DFT-r2SCAN run on TlFe4Te5 (C2/m) finished: total magnetic moment = 0.00 μB per formula unit
DFT-PBE run on Sr₂RuSi₃ (No. 69) finished: magnetic moment = 0.00 μB per formula unit
DFT-PBEsol run on Ti₃Co₂Cu (No. 123) finished: net magnetic moment = 0.67 μB/formula unit
DFT-r2SCAN run on AgS (No. 145) finished: magnetic moment per formula unit = 0.00 μB
DFT-r2SCAN run on Y₂CTe (No. 166) finished: total spin moment per formula unit = 0.00 μB
r²SCAN+rVV10 run on LaNI (C2/m) finished: magnetic moment = 0.00 μB per formula unit
DFT-r2SCAN run on BaCrH₃ (No. 221) finished: magnetic moment per formula unit = 4.60 μB
DFT-r2SCAN run on CsMnSnO4 (Pna21) (remark: another spin order may be lower) finished: net magnetic moment = 4.00 μB/formula unit
r²SCAN+rVV10 run on CsLuZnO₃ (No. 63) finished: total spin moment = 0.00 μB/formula unit
DFT-r2SCAN run on CuVO₂ (No. 166) (remark: the magnetic order is undecided) finished: total magnetic moment per formula unit = 0.00 μB
DFT-r2SCAN run on W₂CoB₂ (No. 71) finished: total spin moment = 0.00 μB per formula unit
AM05 run on FeCo2Pd (P4mm) (remark: another spin order may be lower) finished: total magnetic moment per formula unit = 6.38 μ_B